SrBi2O6 (P-31m, no. 162), La atom occupying a Sr lattice site (La(Sr)), reservoirs: phases into which the host would decompose | r2SCAN with HSE06 band edges (remark: further charges may be stable) | defect formation energy of the +1 charge state for EF at the valence band edge: -2.25 eV
NiSnO3 (R-3), (10-17) surface | r2SCAN+U | surface energy: 1.19 J m-2
Sc3Pd2Hg (P4/mmm, no. 123) | DFT-PBEsol | computed bandgap energy: 0.00 eV
In4(P2S6)3 (P21/c, no. 14) | DFT-r2SCAN | computed direct band gap: 1.93 eV
BaCa2PbCl8 (P2/m, no. 10) | r2SCAN shifted to the HSE06 gap with spin–orbit coupling | direct absorption edge (α = 1 μm⁻¹): 4.56 eV | computed absorption threshold measured from the band-gap energy: 0.08 eV | direct absorption edge (α = 10 μm⁻¹): 4.62 eV | direct contribution to the absorption coefficient at 589 nm: 0.00 per μm | η_max of an ideal 0.5 μm thick solar cell (direct transitions only): 0.0 %
ordered Ta0.5Nb0.5Pd3 (P-6m2, no. 187), (11-20) in-plane biaxial strain of -1% | r2SCAN+SOC | D(E) averaged from about 0.2 eV below to about 0.2 eV above EF: 0.499 states/eV per atom
ordered Zr0.5Ti1.5C (P-3m1, no. 164) | DFT-r2SCAN (remark: the magnetic order is undecided) | net magnetic moment μ: 0.07 μ_B/atom
UOCl (R-3m) | DFT-HSE06 | computed direct band gap: 0.34 eV
SrLaAgTeSe2 (Cmcm, no. 63) | r2SCAN+rVV10 (remark: elastically unstable) | crystal density: 5.75 g/cm^3
Sc2Si2O7 (P21/c, no. 14) | DD-r2SCANH | computed minimum vertical band gap: 8.298 eV
AgAl (I4mm, no. 107), neutral Ag vacancy defect (Vac(Ag)) (site 2 of 4), periodic cell with 24 atoms | DFT-HSE06 | D(E) averaged from about 0.4 eV below to about 0.4 eV above EF: 0.318 states/eV per atom
Ti2Au6Zn (C2/m, no. 12) | DFT-r2SCAN | volume: 16.8 Å³/atom